[r²SCAN+U] NiCdK2F6 (Fm-3m): NN Ni–F separation = 2.00 Å, NN Cd–F separation = 2.19 Å, NN K–F separation = 2.97 Å
[r²SCAN+rVV10] RbSb2 (C2/m): elastic stiffness constant C11 = 33.6 GPa, elastic stiffness constant C12 = 7.5 GPa, elastic stiffness constant C13 = 9.2 GPa, elastic stiffness constant C22 = 52.0 GPa, elastic stiffness constant C23 = 11.8 GPa, elastic stiffness constant C33 = 29.0 GPa
[HSE06] NaTlTiO3 (C2/c): theoretical Eg^dir = 4.04 eV, bandgap calculated with spin–orbit coupling (SOC) = 3.70 eV, theoretical minimum direct band gap with spin-orbit coupling = 3.75 eV
[HSE06] NiFeBaP2O8 (R3): theoretical energy band gap = 0.00 eV
[r²SCAN+rVV10] film of Cu3Sn(100) on TiO2(101) [I4_1/amd]: shortest nearest-neighbor distance across the interface = 2.03 Å, interface dipole barrier = -0.399 eV
[r²SCAN+rVV10] BiSnPd2Ba (P2_1/m): ⟨V_Bader⟩(Ba) = 26.3 Å^3, ⟨V_Bader⟩(Pd) = 23.6 Å^3, ⟨V_Bader⟩(Sn) = 24.0 Å^3, ⟨V_Bader⟩(Bi) = 28.1 Å^3
[r²SCAN+rVV10] AgHoTe2 (P-42_1m): vibrational Helmholtz free energy at 50 K = 16 meV per atom, vibrational Helmholtz free energy at 100 K = 7 meV per atom, vibrational Helmholtz free energy at 200 K = -25 meV per atom, vibrational Helmholtz free energy at 298 K = -69 meV per atom, vibrational Helmholtz free energy at 600 K = -249 meV per atom, vibrational Helmholtz free energy at 1000 K = -548 meV per atom
[r²SCAN+rVV10] KHCl2 (P2_1/m): bulk modulus = 10 GPa
[HISS+SOC] Bi2Mg4AsPO12 (Amm2) (remark: doubtful: it includes the strain energy of another functional's geometry): E_mix (ref. Mg2BiPO6 and Mg2BiAsO6, both Cmcm) = 3.515 meV per atom
[HSE06] monoclinic zirconia (P2_1/c), Hf-N pair (Hf_Zr–N_O) (remark: Hf_Zr–N_O(+5) may not be converged): (5+/4+) charge transition level above the VBM = 0.86 eV, (5+/4+) charge transition level below the CBM = 4.35 eV
[GLLB-SC] Hg2BeMgS4 (I-42m): directionally averaged hole effective mass (harmonic mean) = 0.426 m₀
[r²SCAN+rVV10 shifted to the HSE06 gap] GaCdBr5 (C2/c): refractive index for 589 nm light polarised at an angle of 15° to the a-axis = 1.97, nb(589 nm) = 1.98, refractive index at 13° from [001] at a wavelength of 589 nm = 2.04
[r²SCAN] Pb2CuO(PO4)(SO4) (P21/m): cell volume per atom = 13.1 Å3/atom
[r²SCAN+U] NiMgSi2O6 (C2/c): rms atomic displacement of magnesium per Cartesian direction at 0 K = 0.052 Å, rms atomic displacement of nickel per Cartesian direction at 0 K = 0.038 Å, rms atomic displacement of silicon per Cartesian direction at 0 K = 0.039 Å, rms atomic displacement of oxygen per Cartesian direction at 0 K = 0.052 Å
[r²SCAN] MgRh3In2 (Cmmm): unscreened Drude plasma frequency ħω_p = 4.58 eV, minimum Drude plasma frequency over polarization directions = 4.52 eV, lowest-energy plasmon = 14.51 eV, negative of the ratio of the real to the imaginary part of the permittivity at 633 nm = 0.07, solar-weighted absorptance of an optically thick sample = 44 %, light transmittance τv of a 10 nm layer = 26 %
[r²SCAN with HSE06 band edges] Nb3CuO8 (P2_1/c), W incorporated on the Nb sublattice (W_Nb), Wyck. 4e, frac. coords [0.25, 0.75, 0.42]: number of unpaired electrons (q = +1) = 0.00, number of unpaired electrons (q = 0) = 1
[HSE06] amorphous tantalum-oxygen (28.6 at.% Ta and 71.4 at.% O), O self-interstitial (O_i), site-averaged (remark: this method failed its lab check; a learned potential made the glass): U_eff (q = 0) = 0.59 eV, U_eff (q = -1) = -0.83 eV
[r²SCAN] RhCrP (Pnma): shear modulus μ = 91.5 GPa, E-modulus = 235 GPa, Poisson's ratio ν = 0.28, ρ_calc = 7.65 g cm⁻³, inverse volume compressibility = 180 GPa, universal anisotropy index (5G_V/GR + KV/KR − 6) = 0.10
[r²SCAN+rVV10] Li2RbAsI6 (R-3): hull distance = 39 meV per atom, cohesive energy = 2.53 eV per atom, ρ_calc = 3.97 g cm⁻³, E_form (SOC) = -0.929 eV per atom
[r²SCAN+rVV10 with HSE06 band edges] hexagonal CuAlO2(10-10)/NaBr(100) interface: Ev(film) - Ev(substrate) = 1.46 eV, Ec(film) - Ec(substrate) = -0.378 eV
[r²SCAN] NiCoAs (P4/nmm): number of 4p electrons per arsenic atom in filled states = 3.8, centre of gravity of the occupied As 4p states with respect to the Fermi energy = -5.27 eV
[PBEsol+DMFT] CuPdLa2O6, (11-20)-oriented film, ca. 8 Å thick: long-time d-shell moment in the paramagnet (maximum over sites) = 0.813 Bohr magnetons, maximum instantaneous local moment of a d shell = 1.143 Bohr magnetons
[r²SCAN] Sn2Mg2Ba (I4/mmm): optical reflectivity R at 450 nm = 49 %, optical reflectivity R at 550 nm = 53 %, optical reflectivity R at 633 nm = 52 %, optical reflectivity R at 650 nm = 51 %
[HSE06] SmCOB (Ca4SmO(BO3)3) (Cm) (remark: 4f levels left out): theoretical Eg^dir = 6.16 eV
[r²SCAN] GaVMn2 (Fm-3m): pressure shift rate of the highest-frequency vibrational mode = 3.3 cm-1/GPa, −∂ln ν/∂ln V for the topmost phonon mode = 1.37, smallest Gruneisen parameter of phonon modes at 50 cm-1 and above = 1.37, bulk modulus = 103 GPa
[BEEF-vdW] AsP5, neutral missing P atom (v_P) (site 4 of 5) in a sheet, cell size N_atoms = 30 (remark: doubtful): conduction band minimum below the vacuum level = 4.96 eV
[PET-OMat-S (machine-learned potential)] beta′-CdAg, ε_biax = +2.25% in the (001) plane, all other strains zero (remark: without LO-TO splitting): highest-frequency Γ mode without LO–TO splitting = 108 1/cm
[r²SCAN+rVV10 shifted to the HSE06 gap] Al(NO3)(SeO4)·7H2O (P-1): n(589 nm) nearly ⊥ bc = 1.49, refractive index at 18° from [001] at a wavelength of 589 nm = 1.59, refractive index at 589 nm for light polarized at 19° to b = 1.59
[r²SCAN+rVV10] NbFrCl6 (C2/c): EFG tensor eigenvalue Vzz for Fr = 1.58 ×10²¹ V/m², EFG asymmetry (Fr) = 0.88, EFG tensor eigenvalue Vzz for Nb = -0.50 ×10²¹ V/m², EFG asymmetry (Nb) = 0.57, magnitude of the Nb quadrupole coupling constant = 3.86 MHz, highest-frequency Nb NQR line = 0.626 MHz
[r²SCAN + SOC] CaBaSi (Pnma), free carriers (electrons) (remark: The undoped crystal's own electrons and holes change the coefficient by 10 μV/K or more up to 10¹⁸ per cm³ at 600 K and up to 10¹⁹ at 900 K, and the second set's often at heavier doping and lower temperature too. Those values hang on the gap, and on giving electrons and holes the same relaxation time. r2SCAN usually makes a gap too narrow. HSE06 gives these bands a gap of 0.68 eV): 900 K Seebeck coefficient when doped to 1e+18 carriers per cubic centimeter = -189 uV/K, 900 K Seebeck coefficient when doped to 1e+19 carriers per cubic centimeter = -253 uV/K, 900 K Seebeck coefficient when doped to 1e+20 carriers per cubic centimeter = -182 uV/K, 900 K Seebeck coefficient when doped to 1e+21 carriers per cubic centimeter = -87 uV/K
[r²SCAN+U] Ba2CaV2Si4O14 (P1): magnetization M = 0.00 μ_B/atom
[r²SCAN with HSE06 band edges] α-yttrium fluorosulfide, Br incorporated on the S sublattice (Br_S), Δμ at the growth limit of lowest defect ΔHf: formation energy with the Fermi level at midgap = -0.79 eV